Simulation summary

- Cs2LiAlCl6 (P-3m1), Sn substituting for Al, 25% Sn: HSE06 calculated largest eigenvalue gap in the neighborhood of the Fermi level 2.915 eV, calculated E_LUMO − E_HOMO 1.044 eV, net spin magnetic moment per cell 1 μB, highest spin magnetic moment among all atomic sites 0.310 μB
- tetragonal intermetallic Ti₂Pd₉In (P4/mmm, no. 123): r2SCAN mean Ti Bader volume 9.6 Å^3, mean Pd Bader volume 16.5 Å^3, mean In Bader volume 14.7 Å^3
- tetragonal SrCr₂O₇ (strontium dichromate) (P4₂/nmc, no. 137): r2SCAN E_hull 0.0 meV per atom, cohesive energy per atom 5.07 eV atom⁻¹, density 3.38 g/cm³
- tetragonal CsAuBr3 perovskite (I4/mmm): vdW-DF3-opt2 E_form -0.9 eV atom⁻¹
- orthorhombic Cs₂CdTe₂ (cesium cadmium telluride) (Ibam, no. 72): r2SCAN+rVV10 electron band mass 0.27 m₀
- monoclinic Cs₆ZnFeO₅ (cesium zinc iron oxide) (Cm, no. 8): r2SCAN+U+rVV10 E_hull 8 meV per atom, density 5.09 g/cm³
- rhombohedral CS₂ (carbon disulfide) (R-3c, no. 167), at 4 gigapascals: r2SCAN+D3(BJ) volume 20 A^3/atom
- trigonal TiCrSi₃C₅ (P3m1, no. 156): PBEsol volume 11 A^3/atom